First-principles data

Calculations on Ca1 Cu1 O7 P2 (P-1) with r2SCAN+U yield a copper 3d occupation number per atom of 9.2, a mean energy of the filled copper 3d states measured from the valence band edge of -3.09 eV, a phosphorus 3p occupation number per atom of 1.1, a mean energy of the filled phosphorus 3p states measured from the valence band edge of -5.31 eV, an oxygen 2p occupation number per atom of 5.1 and a mean energy of the filled oxygen 2p states measured from the valence band edge of -2.93 eV.